Calculated properties

AM05 gives AsS2Te (P1, #1) a computed maximum bandgap in the neighbourhood of the Fermi energy of 0.708 eV and a computed E_LUMO − E_HOMO of 0.708 eV.